Computed values

formula; symmetry; case; theory; logarithmic mean energy of the phonons that couple [meV]; product of λ and the phonons' mean square energy in r2SCAN, with any correction for spin-orbit coupling [meV²]
orthorhombic scandium carbide Sc3C4; Cmcm; spin-orbit: if heavy; r²SCAN; 38.3; 789